Simulation summary

BaNaAgSnSe₄ (C2) by r2SCAN+D3(BJ) -> unit-cell volume 456.2 Å³, number of atoms in the cell 16
LiCuHgSnS4 (I-4) by DFT-HSE06 -> unit-cell volume (Z = 2) 354.6 Å³, volume per atom 22.16 Å³
Mg-Pr-Y compound Mg₅PrY₂ (I4/mmm) by PET-OMat-S (machine-learned potential) -> unit-cell volume 428.4 Å³, number of atoms in the cell 16
Co-Ag-Sn compound Co₂AgSn₄ (R3̄m) by r2SCAN-L -> unit-cell volume (hexagonal axes) 417.3 Å³, number of formula units Z 3
zinc-blende GaSb by r2SCAN+rVV10 -> unit-cell volume 228.1 Å³, number of atoms in the cell 8
Mo₆GaSi (molybdenum gallium silicide) (Pm3̄) by DFT-r2SCAN -> unit-cell volume 118.5 Å³, number of formula units Z 1
Au-Ga-Sn compound Au₆Ga₂Sn (C2/m) by DFT-r2SCAN -> unit-cell volume 346.0 Å³, number of formula units Z 2
AuIrTe₄ (gold iridium telluride) (P2/m) by r2SCAN+D4 -> unit-cell volume 160.5 Å³, number of atoms in the cell 6, volume per atom 26.75 Å³
Cd2HgF6 (C2/c) by SevenNet-0+D3(BJ) (machine-learned potential) -> unit-cell volume 497.5 Å³, number of atoms in the cell 36
double perovskite Sr₂ZnMoO₆ (I4/m) by DFT-r2SCAN -> unit-cell volume (20 atoms) 248.0 Å³
Cd₂AlNO₂ (Cmc2₁) by MS1 -> unit-cell volume (24 atoms) 338.2 Å³
Zr3TiC2In2 (P3m1) by DFT-PBEsol -> unit-cell volume 137.0 Å³, number of formula units Z 1
ZrV₂B₂ (zirconium vanadium boride) (I4/mmm) by DFT-PBEsol -> unit-cell volume 113.7 Å³, number of formula units Z 2, volume per atom 11.37 Å³
AgO (silver oxide) (P4₂/mmc) by RPBE -> unit-cell volume (Z = 2) 63.35 Å³, volume per atom 15.84 Å³
Li2Ti7Nb6O30 (P3) by DFT-HSE06 -> unit-cell volume 529.2 Å³, number of formula units Z 1
Ba-Mg-Sn compound BaMg₃Sn₉ (C2/m) by DFT-r2SCAN -> unit-cell volume 714.2 Å³, number of atoms in the cell 26
Y₂Ni₄AlSi₃ (yttrium nickel aluminum silicide) (P4̄m2) by DFT-r2SCAN -> unit-cell volume 149.6 Å³, number of atoms in the cell 10, volume per atom 14.96 Å³
L11 PtCu by DFT-PBEsol -> unit-cell volume (hexagonal axes, Z = 3) 80.77 Å³
ZrOSe (P4/nmm) by DFT-r2SCAN -> unit-cell volume (6 atoms) 90.12 Å³
Ag-Zr-Zn compound AgZrZn₂ (P4/mmm) by DFT-PBEsol -> unit-cell volume (Z = 1) 65.80 Å³
Sn₃Se₄ (tin selenide) (C2/m) by DFT-r2SCAN -> unit-cell volume (Z = 2) 392.2 Å³
Na₃CdH₅ (sodium cadmium hydride) (I4/mcm) by mBEEF -> unit-cell volume (Z = 4) 502.1 Å³
Sr-Zn-Al compound Sr₃Zn₇Al₂ (R3̄m) by DFT-r2SCAN -> unit-cell volume (hexagonal axes) 738.4 Å³, number of formula units Z 3
ZnFeInO4 (P2/m) by r2SCAN+U -> unit-cell volume (Z = 2) 166.2 Å³